Calculated properties

r²SCAN gives AgO6WZn2 (C2/m, #12) an Ag 4d electron count per atom (filled states) of 9.4, a VBM-referenced center of mass of the occupied Ag 4d partial DOS of -3.38 eV, a Zn 3d electron count per atom (filled states) of 9.9, a VBM-referenced center of mass of the occupied Zn 3d partial DOS of -5.14 eV, a W 5d electron count per atom (filled states) of 3.1 and a VBM-referenced center of mass of the occupied W 5d partial DOS of -5.11 eV.